According to r2SCAN, CuScTiSe2S2 (P4_122, tetragonal) has a unit-cell volume (Z = 4) of 569.0 Å³ and a volume per atom of 20.32 Å³.
According to LDA, famatinite Cu3SbS4 has a unit-cell volume (Z = 2) of 297.7 Å³ and a volume per atom of 18.61 Å³.
At the PBEsol level, iron germanide (Pm-3m, cubic) shows a unit-cell volume of 23.24 Å³, a number of formula units Z of 1 and a volume per atom of 11.62 Å³.
At the PBE level, ordered Hf0.5Zr0.5O2 (Pban, orthorhombic) shows a unit-cell volume of 136.6 Å³ and a number of atoms in the cell of 12.
According to BEEF-vdW, Ir3Rh3Al8 (Pm) has a unit-cell volume of 211.6 Å³ and a number of atoms in the cell of 14.
At the HSE06 level, NbW2C2 (R-3m) shows a unit-cell volume (hexagonal axes, Z = 3) of 177.0 Å³.
According to r2SCAN, MgSnP2 (Pmc2_1, orthorhombic) has a unit-cell volume of 199.6 Å³, a number of formula units Z of 2 and a volume per atom of 24.95 Å³.
At the r2SCAN level, BaY4Au4 (Immm, orthorhombic) shows a unit-cell volume (18 atoms) of 501.8 Å³ and a volume per atom of 27.88 Å³.
According to LDA, AgAuZnSiSe4 (I-4, tetragonal) has a unit-cell volume of 373.9 Å³ and a number of formula units Z of 2.
According to r2SCAN, PON (Cc) has a unit-cell volume (36 atoms) of 415.8 Å³.
At the r2SCAN level, Mg8Ge3SiO16 (P-4m2, tetragonal) shows a unit-cell volume of 275.8 Å³, a number of formula units Z of 1 and a volume per atom of 9.850 Å³.
At the r2SCAN level, Y2Ru5GeB2 (P4/mbm, tetragonal) shows a unit-cell volume (Z = 2) of 278.8 Å³.